DFT results

tetragonal Pt2Si by PET-OMAD-S (machine-learned potential) (remark: doubtful) => volume of the unit cell (6 atoms) 91.41 Å³, volume per atom 15.23 Å³
SnMo2S8 in P-3m1 by rev-vdW-DF2 => unit cell volume 283.5 Å³, number of formula units Z 1
CaCo2SiP in Fmm2 by rev-vdW-DF2 => volume of the unit cell (20 atoms) 284.2 Å³
FeCr3O6 in R3 by r2SCAN+U => unit-cell volume (hexagonal axes) 295.2 Å³, number of atoms in the cell 30
IrSi3 in P63mc by revPBE+D3 => unit cell volume (8 atoms) 117.9 Å³
CuGe2N3 in Cmc21 by r2SCAN+rVV10 => unit-cell volume (Z = 4) 266.9 Å³, volume per atom 11.12 Å³
FrRbK2OBr2 in I4mm by DFT (PBEsol) => volume of the conventional unit cell (Z = 2) 481.5 Å³
Li2SrTl in Fm-3m by DFT (PBE) => unit-cell volume (Z = 4) 401.8 Å³